First-principles data

According to r2SCAN+rVV10, the Si-terminated RuSi(111)/TiAl(101) interface (remark: this method failed its lab check) has an ideal work of separation (W_sep) of 3.13 J/m2, a work of adhesion (limited to the metal's work of cohesion) of 3.13 J/m2 and a wetting angle of 58 °.

At the r2SCAN+rVV10 level, X1-La2SiO5(100) grown on tetragonal Ba2OTe(001) shows a separation work of 0.89 J/m2, a minimum interfacial distance of 2.89 angstrom and an interface dipole barrier of -0.82 eV.

At the r2SCAN+rVV10 level, P21/c Pb2O3(100) on R3m BaTiO3(11-20) shows a separation work of 0.877 J/m2, a minimum interfacial distance of 2.56 angstrom and an interface dipole barrier of 0.377 eV.

At the r2SCAN+rVV10 level, monoclinic NbSb2(001) grown on orthorhombic Gd3NbO7(100) (remark: this method failed a lab check: work of separation) shows a separation work of 1.78 J/m2.

At the r2SCAN+rVV10 level, orthorhombic TiSi(110) grown on TiO2(101) (I41/amd) (remark: this method failed a lab check: work of separation) shows a separation work of 1.11 J/m2.

According to r2SCAN+rVV10, P63/mmc Ru(10-10) on Pm-3m BaZrO3(100) (remark: this method failed a lab check: work of separation) has a separation work of 2.02 J/m2.

According to r2SCAN+rVV10, the WB(112)/K(110) interface has an ideal work of separation (W_sep) of 1.20 J/m2, a work of adhesion (limited to the metal's work of cohesion) of 0.26 J/m2, a wetting angle of 0 ° and an interfacial separation of 2.55 angstrom.

According to r2SCAN+rVV10, fcc Ac(100) grown on antifluorite Ir2P(100) has a separation work of 4.18 J/m2, a minimum interfacial distance of 2.91 angstrom and a CPD of -2.41 eV.

According to r2SCAN+rVV10, the Ti-terminated Ti2SC(0001)/Cd(0001) interface has an ideal work of separation (W_sep) of 2.67 J/m2, a work of adhesion (limited to the metal's work of cohesion) of 0.92 J/m2, a wetting angle of 0 ° and an interfacial separation of 2.51 angstrom.

According to r2SCAN+rVV10, tetragonal ThOSe(001) grown on P-AuBr(001) has a separation work of 0.33 J/m2, a minimum interfacial distance of 3.61 angstrom and an interface dipole barrier of 0.94 eV.

At the r2SCAN+rVV10 level, the Ta-terminated Ta2AlC(0001)/CuZn(110) interface shows an ideal work of separation (W_sep) of 4.30 J/m2, a work of adhesion (limited to the metal's work of cohesion) of 3.23 J/m2, a wetting angle of 0 ° and an interfacial separation of 2.22 angstrom.

According to r2SCAN+rVV10, rhombohedral GeTe(11-20) grown on tetragonal Ba2CaWO6(112) has a separation work of 0.852 J/m2, a minimum interfacial distance of 1.85 angstrom and an interface dipole barrier of 1.40 eV.

According to r2SCAN+rVV10, Fm-3m NiSi2(110) on Fm-3m TiC(100) has a separation work of 2.23 J/m2, a minimum interfacial distance of 1.93 angstrom and a CPD of 0.192 eV.

According to r2SCAN+rVV10, orthorhombic SnS(100) grown on orthorhombic GeSe(100) has a separation work of 0.528 J/m2, a minimum interfacial distance of 3.47 angstrom and an interface dipole barrier of -0.0435 eV.

At the r2SCAN+rVV10 level, tetragonal Hf3Ge(100) grown on orthorhombic Rh2O3(100) (remark: this method failed a lab check: work of separation) shows a separation work of 5.83 J/m2.

At the r2SCAN+rVV10 level, monoclinic Ta2O5(100) grown on orthorhombic Te2SO7(110) shows a separation work of 0.997 J/m2, a minimum interfacial distance of 1.98 angstrom and an interface dipole barrier of -0.187 eV.

At the r2SCAN+rVV10 level, rhombohedral KErS2(10-14) grown on tetragonal AlInP2(100) [zincblende (110)] shows a separation work of 0.76 J/m2, a minimum interfacial distance of 2.35 angstrom and an interface dipole barrier of -1.56 eV.

At the r2SCAN+rVV10 level, tetragonal Cu2CdSiTe4(110) grown on orthorhombic LaYO3(100) shows a separation work of 0.75 J/m2, a minimum interfacial distance of 1.80 angstrom and an interface dipole barrier of 0.72 eV.

At the r2SCAN+rVV10 level, P63/mmc V2AlC(0001) on F-43m BP(110) (remark: this method failed a lab check: work of separation) shows a separation work of 3.89 J/m2.

According to r2SCAN+rVV10, the β-gallia-structured Ga2O3(100)/Rh(111) interface (remark: this method failed a lab check: a work of adhesion's change between two substrates) has an ideal work of separation (W_sep) of 0.99 J/m2, a work of adhesion (limited to the metal's work of cohesion) of 0.99 J/m2 and a wetting angle of 129 °.

According to r2SCAN+rVV10, Pnnm In4Te3(010) on P-4m2 CdZnTe2(100) [zincblende (110)] has a separation work of 0.31 J/m2, a minimum interfacial distance of 2.96 angstrom and an interface dipole barrier of -0.33 eV.

According to r2SCAN+rVV10, body-centered tetragonal In(101) grown on cubic NiAl(110) has a separation work of 1.76 J/m2, a minimum interfacial distance of 2.63 angstrom and a CPD of -0.847 eV.

According to r2SCAN+rVV10, fcc Pd(100) grown on cubic SrTiO3(100) (remark: this method failed a lab check: work of separation) has a separation work of 1.87 J/m2.

According to r2SCAN+rVV10, P63/mcm Ti5Si3(0001) on Pm-3m AuZn(111) has a separation work of 3.73 J/m2, a minimum interfacial distance of 2.47 angstrom and a CPD of -1.60 eV.

According to r2SCAN+rVV10, rhombohedral SrCN2(01-12) grown on cubic SrTiO3(110) has a separation work of 1.34 J/m2, a minimum interfacial distance of 2.21 angstrom and an interface dipole barrier of -1.48 eV.

According to r2SCAN+rVV10, cubic SrO(100) grown on cubic PbTiO3(100) has a separation work of 1.14 J/m2, a minimum interfacial distance of 1.87 angstrom and an interface dipole barrier of -2.31 eV.

According to r2SCAN+rVV10, the Ta-terminated Ta2N(10−11)/Au(111) interface has an ideal work of separation (W_sep) of 4.14 J/m2, a work of adhesion (limited to the metal's work of cohesion) of 2.45 J/m2, a wetting angle of 0 ° and an interfacial separation of 1.67 angstrom.

At the r2SCAN+rVV10 level, Pmmn Cu3Ge(100) on Im-3m W(110) shows a separation work of 3.88 J/m2, a minimum interfacial distance of 2.48 angstrom and a CPD of -0.130 eV.

At the r2SCAN+rVV10 level, hexagonal MoTe2(0001) grown on hexagonal LiO(0001) shows a separation work of 0.36 J/m2, a minimum interfacial distance of 2.81 angstrom and an interface dipole barrier of 1.11 eV.

At the r2SCAN+rVV10 level, trigonal Ge2Sb2Te5(0001) grown on orthorhombic Cd2GeAs4(100) shows a separation work of 0.36 J/m2, a minimum interfacial distance of 2.69 angstrom and an interface dipole barrier of -0.58 eV.

At the r2SCAN+rVV10 level, bcc Na(110) grown on cubic FeNi3(100) shows a separation work of 1.52 J/m2, a minimum interfacial distance of 2.92 angstrom and a CPD of -1.86 eV.

According to r2SCAN+rVV10, Pnnm NiSb2(110) on Fm-3m K2Te(110) (remark: this method failed a lab check: work of separation) has a separation work of 0.588 J/m2.